Calculated properties

NaScO2 (P63/mmc) / HSE06 / unit cell volume (8 atoms): 94.19 Å³ / volume per atom: 11.77 Å³
NaLuO2 (C2/c) / r²SCAN / unit-cell volume (Z = 8): 409.3 Å³
Al4La2Si4ON (P4/mmm, no. 123) / PBEsol / volume of the conventional unit cell: 208.5 Å³ / number of atoms in the cell: 12
In3Ga2N5 (C2/m, no. 12) / r²SCAN / unit-cell volume: 228.9 Å³ / number of atoms in the cell: 20 / volume per atom: 11.44 Å³
BeCs4AsP (R3m, no. 160) / PET-OMAD-S (machine-learned potential) / unit cell volume (hexagonal axes): 836.7 Å³ / number of formula units Z: 3
Al2In2As3P (Pmm2, no. 25) / r²SCAN / volume of the conventional unit cell: 198.6 Å³ / number of atoms in the cell: 8
Cu2MgSiO4 (P-3m1, no. 164) / PBE / unit cell volume (Z = 1): 88.27 Å³
Ca2LaMg (I4/mmm) / r²SCAN / cell volume: 592.6 Å³ / number of atoms in the cell: 16
tungsten / PBE / unit cell volume: 32.32 Å³ / number of atoms in the cell: 2
Y2LuO4F (C2/m, no. 12) / HSE06 / unit cell volume: 478.1 Å³ / number of formula units Z: 4
AuNb (P21/m, no. 11) / BEEF-vdW / unit cell volume: 72.93 Å³ / number of formula units Z: 2
ZrIn2F6 (P-3m1, no. 164) / rVV10 / unit cell volume: 158.9 Å³ / number of formula units Z: 1 / volume per atom: 17.66 Å³
Co2VNb (P4/mmm, no. 123) / PET-OMat-S (machine-learned potential) / cell volume: 52.62 Å³ / number of atoms in the cell: 4
fluorite-type mercuric fluoride / revTPSS / unit cell volume (12 atoms): 172.8 Å³
Be3HgS4 (P-43m) / r²SCAN / cell volume (Z = 1): 136.5 Å³ / volume per atom: 17.06 Å³
In2Zn4O7 (P63/mmc, no. 194) / r²SCAN / volume of the conventional unit cell (Z = 2): 328.1 Å³
disilicon carbide (I41/amd, no. 141) / r²SCAN / volume of the unit cell (12 atoms): 157.1 Å³
ZrTiNi (Pnma) / r²SCAN / cell volume V (Z = 4): 202.0 Å³
PuNi3-type Ir3Y / PBE / unit-cell volume (hexagonal axes): 642.2 Å³ / number of formula units Z: 9
AlSc2YN4 (Cm, no. 8) / PET-OMAD-S (machine-learned potential) / unit cell volume: 181.4 Å³ / number of atoms in the cell: 16 / volume per atom: 11.34 Å³
Co6GdLaB4 (P6/mmm, no. 191) / LDA+U / cell volume V: 127.2 Å³ / number of atoms in the cell: 12
Mg2Ti5 (C2/m, no. 12) / EAM (force field) / unit-cell volume: 267.8 Å³ / number of formula units Z: 2
Cs2TcI4Cl2 (I4/mmm) / r2SCAN+rVV10 / unit cell volume (Z = 2): 682.0 Å³
CdPd3 (P63/mmc, no. 194) / r²SCAN / unit-cell volume (Z = 2): 127.3 Å³